## tetragonal Ag₂CdSiTe₄ (I4̄)
r2SCAN+rVV10 results
crystal density: 5.79 g cm⁻³
decomposition energy ΔE_d (compound minus competing phases): 5 meV atom⁻¹
E_coh: 2.98 eV per atom

## trigonal HgInUCl₆ (P3̄1c)
r2SCAN+rVV10 results
enthalpy of formation: -1.5 eV per atom

## Re3B on H-terminated diamond(001)
DFT-r2SCAN results
interfacial energy: 3.37 J m⁻²

## cubic LaRhF₆ (Fm3̄m)
DFT-r2SCAN results
average QTAIM atomic volume of La: 19.6 Å³
average QTAIM atomic volume of Rh: 12.0 Å³
average QTAIM atomic volume of F: 16.6 Å³

## orthorhombic BaBi(BF₄)F₆ (Pnma)
DFT-r2SCAN results
m_h* along b: 30 mₑ

## trigonal NaLiPaI₆ (P3̄1c)
r2SCAN+rVV10 results
net magnetization: 0.0 μB/atom

## tetragonal BiNiO₄ (I4₁md)
r2SCAN+U results
E_above_hull: 97 meV atom⁻¹
crystal density: 7.82 g cm⁻³
energy of formation including the spin-orbit interaction: -0.841 eV per atom

## Pm3̄m Sr₃BiN(110)/Fm3̄m CaF₂(110)
r2SCAN+rVV10 with HSE06 band edges results
VBO (Sr₃BiN relative to CaF₂): 6.82 eV
CBO (Sr₃BiN relative to CaF₂): -1.95 eV

## tetragonal Ca₄GeP₄ (P4₂/nmc), point defect Ge_Ca, in the growth that favours it most
r2SCAN with HSE06 band edges results
remark: further charges may be stable
formation energy (E_F = E_g/2): 1.58 eV

## trigonal AlGeP (P3m1), at 600 K
DFT-r2SCAN results
a-axis lattice thermal conductivity: 24 W m-1 K-1
phonon thermal conductivity along b: 24 W m-1 K-1
lattice part of the thermal conductivity along c: 14 W m-1 K-1

## tetragonal K₄Ru₂OCl₁₀ (I4/mmm), point defect F_O, in equilibrium with the phases into which the crystal would decompose
r2SCAN+rVV10 with HSE06 band edges results
formation energy at the VBM for charge state +1: -1.02 eV
formation energy at the VBM for charge state 0: 0.17 eV

## monoclinic CdSnGeO₅ (C2/c)
DFT-r2SCAN results
electron band mass: 0.27 mₑ

## cubic NH₄F (P4̄3m)
r2SCAN with spin–orbit coupling results
split-off energy Δ_so: 0.058 eV
hole-band spin splitting: 0.00 meV
conduction band spin-splitting energy: 0.00 meV

## fcc PuH₂
DFT-r2SCAN results
magnitude of the Pu spin magnetic moment with spin-orbit coupling: 4.22 Bohr magnetons

## Co2NiZnN (P4/mmm)
r2SCAN with spin–orbit coupling results
Ni orbital moment for magnetization along the c axis: 0.014 Bohr magnetons
N orbital moment for magnetization along the c axis: 0.004 Bohr magnetons
Co orbital magnetic moment (spin quantization axis along a): 0.046 Bohr magnetons
N orbital magnetic moment (spin quantization axis along a): 0.003 Bohr magnetons

## monoclinic Am₄Ti₄O₉S₄ (Cm)
DFT-r2SCAN results
density of states at the Fermi level: 0.62 per eV per atom

## KLiPbF6 (P-31c)
DFT-r2SCAN results
calculated bandgap energy: 4.5 eV

## orthorhombic Er₂TiS₅ (Pnma)
r2SCAN+rVV10 results
enthalpy of formation: -2.1 eV per atom

## alpha-quartz-type GaAsO₄, point defect Asᵢ, in the growth that favours it most
r2SCAN with HSE06 band edges results
remark: further charges may be stable
formation energy at the VBM for charge state +3: -4.83 eV
formation energy at the VBM for charge state +2: -2.04 eV
formation energy at the VBM for charge state +1: 1.21 eV
formation energy at the VBM for charge state 0: 6.46 eV

## MgRuP (Pnma)
DFT-r2SCAN results
imaginary part of the interband dielectric function at 0.5 eV: 21
imaginary part of the interband dielectric function at 0.75 eV: 16
imaginary part of the interband dielectric function at 1 eV: 15
imaginary part of the interband dielectric function at 1.25 eV: 21
imaginary part of the interband dielectric function at 1.5 eV: 20
imaginary part of the interband dielectric function at 2 eV: 15

## rhombohedral TiV₇ (R3̄m)
DFT-r2SCAN results
elastic tensor component C11: 161 GPa
elastic tensor component C12: 105 GPa
elastic tensor component C13: 99.3 GPa
elastic tensor component C33: 186 GPa
elastic tensor component C44: 50.5 GPa
elastic tensor component C14: 4.2 GPa

## cubic Pd₃Se₄ (Fd3̄m)
DFT-HSE06 results
calculated bandgap energy: 0.0 eV

## YIn4Br7 (C2/m)
r2SCAN+rVV10 results
V/N: 33 Å3/atom

## tetragonal FePt₆Cu₂ (P4₂/mnm)
DFT-r2SCAN results
enthalpy of formation: -0.2 eV per atom